First-principles data

DFT (r2SCAN) gives cubic Ba2IrNbO6 (Fm-3m) (calculated at 300 K) a 50% quantile of the κL-weighted phonon frequency distribution of 71 cm-1 and a 90% quantile of the κL-weighted phonon frequency distribution of 249 cm-1.

DFT (r2SCAN) gives cubic Ba2YVO6 (Fm-3m) (calculated at 300 K) a 50% quantile of the κL-weighted phonon frequency distribution of 98 cm-1 and a 90% quantile of the κL-weighted phonon frequency distribution of 213 cm-1.

DFT (r2SCAN) gives orthorhombic RuSi2 (Cmce) (calculated at 300 K) a 50% quantile of the κL-weighted phonon frequency distribution of 98 cm-1 and a 90% quantile of the κL-weighted phonon frequency distribution of 223 cm-1.

r2SCAN+U predicts that orthorhombic manganese(II) tellurite (Pnma) (calculated at 300 K) has a 50% quantile of the κL-weighted phonon frequency distribution of 54 cm-1 and a 90% quantile of the κL-weighted phonon frequency distribution of 230 cm-1.

DFT (r2SCAN) predicts that In2SnSiP4 (Fmm2) (at 300 K) has a 50% quantile of the κL-weighted phonon frequency distribution of 38 cm-1 and a 90% quantile of the κL-weighted phonon frequency distribution of 80 cm-1.

DFT (r2SCAN) predicts that trigonal Ga2Al4O9 (P-3c1) (calculated at 600 K) has a 50% quantile of the κL-weighted phonon frequency distribution of 108 cm-1 and a 90% quantile of the κL-weighted phonon frequency distribution of 290 cm-1.

r2SCAN+U gives triclinic FeGeF6 (P-1) (calculated at 600 K) a 50% quantile of the κL-weighted phonon frequency distribution of 63 cm-1 and a 90% quantile of the κL-weighted phonon frequency distribution of 360 cm-1.

r2SCAN+rVV10 predicts that Cs3Ca2MgCl9 (P-3m1) (at 300 K) has a 50% quantile of the κL-weighted phonon frequency distribution of 58 cm-1 and a 90% quantile of the κL-weighted phonon frequency distribution of 228 cm-1.

r2SCAN+rVV10 gives tetragonal barium aluminum sulfide (P4/nbm) (calculated at 300 K) a 50% quantile of the κL-weighted phonon frequency distribution of 110 cm-1 and a 90% quantile of the κL-weighted phonon frequency distribution of 255 cm-1.

DFT (r2SCAN) gives orthorhombic BaSrSiO4 (P212121) (calculated at 300 K) a 50% quantile of the κL-weighted phonon frequency distribution of 54 cm-1 and a 90% quantile of the κL-weighted phonon frequency distribution of 192 cm-1.

DFT (r2SCAN) predicts that ε-NiIn (P6/mmm) (at 300 K) has a 50% quantile of the κL-weighted phonon frequency distribution of 80 cm-1 and a 90% quantile of the κL-weighted phonon frequency distribution of 164 cm-1.

r2SCAN+U predicts that FeAl2O4 (I41/amd) (at 300 K) has a 50% quantile of the κL-weighted phonon frequency distribution of 91 cm-1 and a 90% quantile of the κL-weighted phonon frequency distribution of 320 cm-1.

DFT (r2SCAN) gives trigonal BaZnBe2(BO3)2F2 (P-3) (calculated at 600 K) a 50% quantile of the κL-weighted phonon frequency distribution of 95 cm-1 and a 90% quantile of the κL-weighted phonon frequency distribution of 632 cm-1.

DFT (r2SCAN) predicts that tetragonal RhSn2 (I4/mcm) (calculated at 300 K) has a 50% quantile of the κL-weighted phonon frequency distribution of 57 cm-1 and a 90% quantile of the κL-weighted phonon frequency distribution of 129 cm-1.

DFT (r2SCAN) gives tetragonal TiFe4Si3 (P4/mmm) (calculated at 300 K) a 50% quantile of the κL-weighted phonon frequency distribution of 203 cm-1 and a 90% quantile of the κL-weighted phonon frequency distribution of 319 cm-1.

DFT (r2SCAN) predicts that monoclinic YBiO4 (C2/c) (calculated at 600 K) has a 50% quantile of the κL-weighted phonon frequency distribution of 63 cm-1 and a 90% quantile of the κL-weighted phonon frequency distribution of 318 cm-1.

r2SCAN+rVV10 predicts that orthorhombic K2Mn3Te4 (Ibam) (calculated at 300 K) has a 50% quantile of the κL-weighted phonon frequency distribution of 30 cm-1 and a 90% quantile of the κL-weighted phonon frequency distribution of 81 cm-1.

r2SCAN+rVV10 gives Ba4In2Te2S5 (P4/mbm) (at 300 K) a 50% quantile of the κL-weighted phonon frequency distribution of 34 cm-1 and a 90% quantile of the κL-weighted phonon frequency distribution of 84 cm-1.

DFT (r2SCAN) gives gamma-trisilicon tetranitride (calculated at 600 K) a 50% quantile of the κL-weighted phonon frequency distribution of 192 cm-1 and a 90% quantile of the κL-weighted phonon frequency distribution of 503 cm-1.

DFT (r2SCAN) predicts that rhombohedral MnIrS3 (R-3) (calculated at 300 K) has a 50% quantile of the κL-weighted phonon frequency distribution of 46 cm-1 and a 90% quantile of the κL-weighted phonon frequency distribution of 118 cm-1.

DFT (r2SCAN) gives tetragonal Mg2SeS (P-4m2) (calculated at 600 K) a 50% quantile of the κL-weighted phonon frequency distribution of 60 cm-1 and a 90% quantile of the κL-weighted phonon frequency distribution of 133 cm-1.

DFT (r2SCAN) gives hexagonal RbScO2 (P63/mmc) (calculated at 300 K) a 50% quantile of the κL-weighted phonon frequency distribution of 91 cm-1 and a 90% quantile of the κL-weighted phonon frequency distribution of 257 cm-1.

DFT (r2SCAN) gives TiCu2 (Cmcm) (at 600 K) a 50% quantile of the κL-weighted phonon frequency distribution of 96 cm-1 and a 90% quantile of the κL-weighted phonon frequency distribution of 180 cm-1.

DFT (r2SCAN) gives hexagonal C3S (P63mc) (calculated at 300 K) a 50% quantile of the κL-weighted phonon frequency distribution of 81 cm-1 and a 90% quantile of the κL-weighted phonon frequency distribution of 227 cm-1.

r2SCAN+rVV10 gives orthorhombic BaSnS3 (Pnma) (calculated at 300 K) a 50% quantile of the κL-weighted phonon frequency distribution of 42 cm-1 and a 90% quantile of the κL-weighted phonon frequency distribution of 102 cm-1.

DFT (r2SCAN) gives FeB-type titanium monoboride (calculated at 300 K) a 50% quantile of the κL-weighted phonon frequency distribution of 147 cm-1 and a 90% quantile of the κL-weighted phonon frequency distribution of 220 cm-1.

DFT (r2SCAN) predicts that TmNbO4 (C2/c) (at 300 K) has a 50% quantile of the κL-weighted phonon frequency distribution of 68 cm-1 and a 90% quantile of the κL-weighted phonon frequency distribution of 297 cm-1.

DFT (r2SCAN) predicts that tetragonal platinous sulfide (P42/mmc) (calculated at 300 K) has a 50% quantile of the κL-weighted phonon frequency distribution of 70 cm-1 and a 90% quantile of the κL-weighted phonon frequency distribution of 137 cm-1.

DFT (r2SCAN) predicts that monoclinic ZnPdScO4 (C2/c) (calculated at 300 K) has a 50% quantile of the κL-weighted phonon frequency distribution of 62 cm-1 and a 90% quantile of the κL-weighted phonon frequency distribution of 149 cm-1.

DFT (r2SCAN) gives tetragonal Gd2Hf2O5S2 (I4/mmm) (calculated at 300 K) a 50% quantile of the κL-weighted phonon frequency distribution of 56 cm-1 and a 90% quantile of the κL-weighted phonon frequency distribution of 187 cm-1.